When the (111) surface plane of C₂₀H₂₈CoNa₂O₂₆ in No. 2 (terminated by HO₃ over CH₅O) is calculated with r²SCAN+U+rVV10, the isotropic part of the surface stress tensor (positive for tension) is 0.1 N/m.